DFT results

Compound  Symmetry  Theory  Remark  Result
PrCoSi3  I4mm  r²SCAN  -  volume of the unit cell 164.2 Å³; number of atoms in the cell 10
Hf3Mn2Ag  P4/mmm  r²SCAN  -  volume of the unit cell (Z = 1) 101.9 Å³
SnGe  Imm2  SevenNet-0 (machine-learned potential)  -  volume of the unit cell 360.9 Å³; number of atoms in the cell 12
TiNbMoAl5  P4/mmm  HSE06  -  volume of the unit cell (8 atoms) 125.5 Å³
Zr2Ge2SeO  P4mm  r²SCAN  -  volume of the unit cell 103.0 Å³; number of formula units Z 1; volume per atom 17.16 Å³
Li5CrF7  P1  r2SCAN+U  -  volume of the unit cell (Z = 1) 125.2 Å³
Li3Mn9O16  C2  r2SCAN+U  -  volume of the unit cell 1151 Å³; number of atoms in the cell 112; volume per atom 10.28 Å³
SrPtP  P-6m2  optB86b-vdW  -  volume of the unit cell (3 atoms) 65.52 Å³
GeTe2  P21/c  rVV10  -  volume of the unit cell (Z = 4) 397.7 Å³
Zr5Sn2C3  R-3m  r²SCAN  -  volume of the unit cell (hexagonal axes) 512.5 Å³; number of formula units Z 3
Ta7NbC4  Pm  HSE06  -  volume of the unit cell 164.7 Å³; number of atoms in the cell 12; volume per atom 13.72 Å³
Ta3B2  P4/mbm  PBEsol  -  volume of the unit cell 124.0 Å³; number of formula units Z 2
NbMoCo6  P-6m2  PBE  -  volume of the unit cell 94.28 Å³; number of formula units Z 1; volume per atom 11.78 Å³
Ga2PAs  Cm  LDA  -  volume of the unit cell 338.4 Å³; number of formula units Z 4
Rb3SBr  Pnma  r2SCAN+rVV10  -  volume of the unit cell 759.2 Å³; number of atoms in the cell 20
Tl6TaNbS4Se4  Cmm2  MACE-MPA-0 (machine-learned potential)  doubtful: it relaxed to a cell whose proportions differ from the given one's by over 8%  volume of the unit cell 973.4 Å³; number of formula units Z 2
LaPd2Cd  R-3m  rSCAN  -  volume of the unit cell (hexagonal axes, Z = 3) 265.7 Å³; volume per atom 22.14 Å³
Pb2ZnN2  I4/mmm  PBE  -  volume of the unit cell 188.5 Å³; number of atoms in the cell 10
CsErZnSe3  Cmcm  BEEF-vdW  -  volume of the unit cell 751.9 Å³; number of formula units Z 4
InGaP2  P3m1  LDA  -  volume of the unit cell (4 atoms) 89.97 Å³
fluorite-type platinum dialuminide  Fm-3m  PBEsol  -  volume of the unit cell (Z = 4) 205.0 Å³
InGaF6  R-3  r²SCAN  -  volume of the unit cell (hexagonal axes) 311.6 Å³; number of formula units Z 3
Cs2NSe6  P-1  r²SCAN  -  volume of the unit cell (18 atoms) 656.6 Å³; volume per atom 36.48 Å³
Mg4La2ZnHg3  Amm2  r²SCAN  -  volume of the unit cell 494.3 Å³; number of formula units Z 2